Computed values

Q: What does a photodiode's simulation (drift-diffusion, with HSE06's gap and AMSET on r²SCAN's bands) give for tetragonal Ge1 O4 Zr1 [I41/a, #88]?
A: The photodiode 3 dB bandwidth is 2.92 GHz, the bandwidth × quantum efficiency is 2.92 GHz, the photodiode saturation current density is 416.1 A/cm² and the quantum efficiency under 193 nm illumination is 100 %.